Calculated properties

SevenNet-0 (machine-learned potential) predicts that CsAgPbF6 (P312) has a unit-cell volume of 214.5 Å³ and a number of atoms in the cell of 9.

r²SCAN predicts that VZnN<sub>2</sub> (I-42d) has a conventional cell volume of 182.6 Å³, a number of formula units Z of 4 and a volume per atom of 11.41 Å³.

MS0 gives Al<sub>3</sub>NiPt<sub>2</sub>Zr<sub>3</sub> (P-62m) a unit cell volume (9 atoms) of 152.9 Å³ and a volume per atom of 16.98 Å³.

GGA-PBEsol predicts that Ga<sub>2</sub>CuCo (I-4m2) has a volume of the conventional unit cell (Z = 2) of 98.04 Å³.

r²SCAN gives NiTa<sub>2</sub>C<sub>2</sub> (I4/mmm) a volume of the unit cell (10 atoms) of 113.2 Å³ and a volume per atom of 11.32 Å³.

GGA-PBE gives Nb2CaBaO6 (Amm2) a volume of the unit cell of 271.8 Å³ and a number of atoms in the cell of 20.

r²SCAN gives cubic BiAgCs<sub>2</sub>Cl<sub>6</sub> a volume of the conventional unit cell of 1266 Å³ and a number of formula units Z of 4.

r²SCAN gives EuRbCs<sub>2</sub>F<sub>6</sub> (P2<sub>1</sub>/c) a volume of the unit cell of 458.0 Å³ and a number of atoms in the cell of 20.

HSE06+D3(BJ) predicts that Ti<sub>3</sub>Zr<sub>3</sub>Te<sub>4</sub> (Amm2) has a cell volume of 430.4 Å³, a number of atoms in the cell of 20 and a volume per atom of 21.52 Å³.

r²SCAN predicts that FeCrH (Pmma) has a cell volume V (Z = 2) of 46.11 Å³.

r²SCAN gives Nb<sub>3</sub>B<sub>2</sub> (P4/mbm) a unit-cell volume of 127.0 Å³, a number of atoms in the cell of 10 and a volume per atom of 12.70 Å³.

GGA-PBE gives Al<sub>6</sub>Ag<sub>3</sub>Fe<sub>2</sub>Ca (P6/mmm) a volume of the unit cell of 203.9 Å³, a number of atoms in the cell of 12 and a volume per atom of 16.99 Å³.

GGA-PBE gives Ga3InN4 (Pmc21) a cell volume of 203.9 Å³ and a number of atoms in the cell of 16.

PET-OMAD-S+D3(BJ) (machine-learned potential) predicts that rhombohedral WS<sub>2</sub> has a unit-cell volume (hexagonal axes) of 148.1 Å³ and a number of formula units Z of 3.

r²SCAN gives ZnLa<sub>3</sub>SrLiSb<sub>2</sub>O<sub>12</sub> (P2<sub>1</sub>) a volume of the conventional unit cell of 512.8 Å³, a number of formula units Z of 2 and a volume per atom of 12.82 Å³.

SevenNet-0 (machine-learned potential) gives Ta<sub>4</sub>CN (P31m) a unit cell volume (18 atoms) of 249.2 Å³ and a volume per atom of 13.84 Å³.

r²SCAN gives Nb<sub>2</sub>PaRbO<sub>8</sub> (P-3m1) a unit cell volume (12 atoms) of 245.9 Å³.

r²SCAN predicts that NbLuO<sub>4</sub> (C2/m) has a unit cell volume (Z = 4) of 354.8 Å³.

r²SCAN+U predicts that InBiO<sub>3</sub> (R3c) has a volume of the unit cell (hexagonal axes, Z = 6) of 434.7 Å³.

r²SCAN+D3(BJ) gives In2Al4N3As3 (P3m1) a cell volume V of 212.1 Å³, a number of atoms in the cell of 12 and a volume per atom of 17.68 Å³.

GGA-PBEsol predicts that AgAu<sub>2</sub>Sc<sub>3</sub> (P4/mmm) has a unit-cell volume of 114.3 Å³ and a number of formula units Z of 1.

r²SCAN predicts that Ir<sub>8</sub>Y<sub>3</sub>B<sub>6</sub> (Fmmm) has a unit cell volume of 922.1 Å³ and a number of atoms in the cell of 68.

PET-MAD-S 1.6 (machine-learned potential) gives HfTiO<sub>4</sub> (F-43m) a cell volume V of 645.6 Å³ and a number of formula units Z of 4.

PBE+U gives VPbGd3O8 (Cmcm) a conventional cell volume of 785.2 Å³ and a number of formula units Z of 4.